According to optB88-vdW, AgCuAl2Te4 (space group I-4) has a unit cell volume (16 atoms) of 483.9 Å³ and a volume per atom of 30.24 Å³.

According to r2SCAN+D3(BJ), InHSe (space group P-1) has a unit cell volume (6 atoms) of 146.8 Å³ and a volume per atom of 24.47 Å³.